Simulation summary

- GeSiO4 [Cmmm], in-plane biaxial strain of -1%, (001)-oriented, i.e. {001} in the tetragonal setting: DFT (PBEsol) cell parameter a 6.001 angstrom, lattice parameter b 6.067 angstrom, cell length c 2.802 angstrom